Formula & Space group & Case & measured & Theory & Result \\
\hline
La8GeSe3S4 & R-3m & - & - & r²SCAN+rVV10 & band centre from the Fermi level (filled shells, Ge 4p) -1.60 eV; electrons per atom (filled shells, Se 4p) 4.5; band centre from the Fermi level (filled shells, Se 4p) -4.23 eV; electrons per atom (filled shells, S 3p) 4.5; band centre from the Fermi level (filled shells, S 3p) -4.64 eV \\
SrFeRhGe2 & I-4m2 & - & - & r²SCAN & shear modulus 49.2 GPa; Young's modulus 122 GPa; Poisson ratio 0.24; density 6.91 g/cm³; hydrostatic bulk modulus 76.8 GPa; universal anisotropy index 0.41 \\
Ba$_{3}$Bi$_{4}$O$_{12}$ & Im$\bar{3}$m & - & - & r²SCAN & volume 16.5 Å³/atom \\
hexagonal CrH & P63/mmc & - & formation enthalpy -6 kJ/mol, or -0.031 eV/atom (298 to 423 K) & BEEF-vdW & formation energy 0.10 eV/atom \\
tetragonal lanthanum oxychloride & - & - & formation enthalpy -1011 kJ/mol & PBEsol & formation energy -3.24 eV/atom \\
Y6PdSe3S2 & C2/m & - & - & r²SCAN & elastic constant (C46) -9.2 GPa \\
Co$_{9}$YZr$_{2}$ & R$\bar{3}$m & - & - & r²SCAN & field gradient Vzz (Y) 6.00 ×10²¹ V/m²; field gradient's asymmetry (Y) 0.00; field gradient Vzz (Zr) 2.26 ×10²¹ V/m²; field gradient's asymmetry (Zr) 0.00; quadrupole coupling size (Zr) 9.60 MHz; highest NQR line (Zr) 2.88 MHz \\
AlNbTaW & P4/mmm & 2 + 2 superlattice & - & r²SCAN & formation energy -0.15 eV/atom \\